First-principles data

At the DFT (r2SCAN) level, K2MgPu3O12 in P-1, No. 2 shows a hole mass (at 2° from [10−1]) of 11 m_e.